Within r2SCAN, rhombohedral Zn2In2Ga15 in R-3m is found to have a product of resistivity and electron mean free path along the least favourable axis of 12.9 ×10⁻¹⁶ Ω m². the cubic GaN(110)/monoclinic Ga2O3(100) interface was studied in r2SCAN+rVV10, where its interface separation energy equals 1.52 J m⁻², its shortest interfacial contact distance equals 1.98 Å and its interface dipole potential equals 0.706 eV. Within r2SCAN+rVV10, monoclinic KTlWSe4 in P21/m is found to have a n(K 3p) per atom summed over filled states of 6.0, a centroid of the occupied K 3p PDOS (E_VBM = 0) of -13.25 eV, a n(Tl 6s) per atom summed over filled states of 1.9, a centroid of the occupied Tl 6s PDOS (E_VBM = 0) of -4.25 eV, a n(Tl 6p) per atom summed over filled states of 0.9 and a n(W 5d) per atom summed over filled states of 4.7. Within r2SCAN, trigonal CaMn2As2 in P-3m1 (biaxial ε∥ = +1%, (0001) plane) (remark: not the ground state; without LO-TO splitting) is found to have a highest Γ-point phonon frequency of 210 cm⁻¹.